Simulation summary

PBE predicts that Rb3MnO4 (space group I-42m) has a calculated least direct gap of 1.53 eV. r2SCAN predicts that HgGaBSe$_4$ (space group I$\bar{4}$) has a calculated least direct gap of 1.51 eV.